Ag$_2$BiCuF$_8$ (P-1) was studied in r²SCAN, where its net spin moment equals 0.00 Bohr magnetons per atom. La$_2$IrPd$_3$As$_4$ (P-4m2) was studied in r²SCAN, where its net spin moment equals 0.03 Bohr magnetons per atom. Cs$_2$NiF$_5$ (P4/mmm) (-3.6% uniaxial strain along [001]) was studied in rMS-RPBEl, where its net spin moment equals 0.00 Bohr magnetons per atom. Fe$_4$OF$_6$ (P-1) was studied in r2SCAN+U, where its net spin moment equals 0.00 Bohr magnetons per atom. Within r2SCAN+rVV10, Rb2KEuI6 (C2/m) is found to have a net spin moment of 0.60 Bohr magnetons per atom. Within r²SCAN, EuCrO$_4$(OH) (P2$_1$/c) is found to have a net spin moment of 0.75 Bohr magnetons per atom. Tl$_3$OsCl$_7$ (Cm) was studied in r2SCAN+rVV10, where its net spin moment equals 0.00 Bohr magnetons per atom. Within r²SCAN, Ni$_8$InSn$_2$ (Immm) is found to have a net spin moment of 0.04 Bohr magnetons per atom. Within r2SCAN+U, Hg-1223 (Hg1223) is found to have a net spin moment of 0.00 Bohr magnetons per atom. Within r²SCAN, Tl$_2$CrPu$_3$O$_{12}$ (C2/m) is found to have a net spin moment of 0.44 Bohr magnetons per atom. Within HSE03, Gd$_2$TaNbO$_8$ (P2) is found to have a net spin moment of 1.17 Bohr magnetons per atom. Within r2SCAN+U, BaMoSbO$_6$ (P312) is found to have a net spin moment of 0.00 Bohr magnetons per atom. Within r²SCAN, Ni$_2$PbGe (Pbcm) is found to have a net spin moment of 0.00 Bohr magnetons per atom. Within r2SCAN+U, LiTl2MnF6 (I4/mmm) is found to have a net spin moment of 0.40 Bohr magnetons per atom. Nb3MnC (P4/nmm) was studied in r²SCAN, where its net spin moment equals 0.00 Bohr magnetons per atom. Within r2SCANh, Li$_3$SbSe$_4$ (Pmn2$_1$) is found to have a net spin moment of 0.00 Bohr magnetons per atom.